First-principles data

1. TaSbO5 [Cmmm]: DFT (PBE) unit cell volume (Z = 4) 394.1 Å³
2. Co3Al4 [C2/m]: MEAM (force field) (remark: doubtful: it relaxed to a cell whose proportions differ from the given one's by over 8%) unit cell volume 195.2 Å³, number of formula units Z 2, volume per atom 13.94 Å³
3. rhombohedral Co2Cu2Ni3 [R3m]: DFT (PBEsol) unit cell volume (hexagonal axes, Z = 3) 223.3 Å³
4. tetragonal Ga5P2As2Sb [I-4m2]: r2SCAN meta-GGA unit cell volume 456.5 Å³, number of atoms in the cell 20
5. hexagonal NbPtCu [P-6m2]: r²SCAN+SOC unit cell volume (Z = 1) 44.41 Å³, volume per atom 14.80 Å³
6. orthorhombic Ba3Pd2P2 [Immm]: r²SCAN+rVV10 unit cell volume 383.2 Å³, number of atoms in the cell 14
7. triclinic MnAu2Ag6 [P-1]: HSE06 hybrid DFT unit cell volume (Z = 1) 158.0 Å³, volume per atom 17.55 Å³
8. hexagonal Zr6ZnP2 [P-62m]: r2SCAN meta-GGA unit cell volume (Z = 1) 173.2 Å³, volume per atom 19.25 Å³
9. zincblende indium(III) antimonide: DFT (PBE) unit cell volume (8 atoms) 292.4 Å³
10. tetragonal ordered Sc0.5In0.5N [P4/mmm]: r2SCAN meta-GGA unit cell volume (4 atoms) 48.48 Å³, volume per atom 12.12 Å³
11. tetragonal La4Se [P4/nmm]: r²SCAN+rVV10 unit cell volume 362.2 Å³, number of atoms in the cell 10, volume per atom 36.22 Å³
12. hexagonal ErV2 [P6/mmm]: MS-PBEl unit cell volume 53.98 Å³, number of formula units Z 1, volume per atom 17.99 Å³
13. hexagonal Sc3CuCd3Si2 [P-62m]: DFT (PBEsol) unit cell volume 163.0 Å³, number of formula units Z 1
14. orthorhombic HfZrIr [Fmmm]: r2SCAN meta-GGA unit cell volume (Z = 8) 482.4 Å³
15. YScAlInN4 [Pmm2]: PET-OMat-S+D3(BJ) (machine-learned potential) unit cell volume 94.72 Å³, number of formula units Z 1, volume per atom 11.84 Å³
16. hexagonal Mg3ZnGa3Ge2 [P-62m]: r2SCAN meta-GGA unit cell volume 163.0 Å³, number of atoms in the cell 9, volume per atom 18.11 Å³
17. α-molybdenum(VI) oxide: r²SCAN+D3 (remark: D3 may have made this false) unit cell volume (16 atoms) 200.6 Å³
18. InAlGa2PSb3 [Cm]: rev-vdW-DF2 unit cell volume 464.8 Å³, number of atoms in the cell 16, volume per atom 29.05 Å³
19. hexagonal Hf2Al [P-62m]: DFT (PBEsol) unit cell volume (Z = 2) 118.7 Å³
20. 6H-Ba3NiRu2O9: r2SCAN meta-GGA unit cell volume 403.2 Å³, number of atoms in the cell 30
21. tetragonal Li2InGaTe4 [I-42m]: HSE06 hybrid DFT unit cell volume 499.3 Å³, number of formula units Z 2
22. AgInSe2 [R3m]: r²SCAN+rVV10 unit cell volume (hexagonal axes) 295.6 Å³, number of formula units Z 3, volume per atom 24.63 Å³
23. pyrite-type platinum diantimonide [Pa-3]: DFT-LDA unit cell volume (12 atoms) 264.8 Å³, volume per atom 22.06 Å³
24. cubic TiCu3 [Pm-3m]: EAM (force field) unit cell volume (Z = 1) 52.83 Å³